Sr2RuTaO6 (Fm-3m, #225) / DFT-r2SCAN / total magnetic moment per atom: 0.10 Bohr magnetons per atom